formula; space group; observed; method; harmonic heat capacity at 298 K by r2SCAN [J/(mol K)]
rhombohedral Mg13O12(O2); R-3; -; r2SCAN, harmonic, at constant volume; 500
orthorhombic AgInGa2As2S2; Pmc21; -; r2SCAN, harmonic, at constant volume; 184.8
rhombohedral HfZr3C2; R-3m; -; r2SCAN, harmonic, at constant volume; 122.4
cubic Sc4As3; I-43d; -; r2SCAN, harmonic, at constant volume; 163.8
tetragonal ScZrN2; P4/mmm; -; r2SCAN, harmonic, at constant volume; 76.4
hexagonal NbN; P-62m; NbN (phase not stated): heat capacity = 38.99 J/(mol K) (298.15 K); r2SCAN, harmonic, at constant volume; 35.4
cubic ZrGa3; Pm-3m; -; r2SCAN, harmonic, at constant volume; 95.6
LaTmO2Te; I4mm; -; r2SCAN, harmonic, at constant volume; 109.0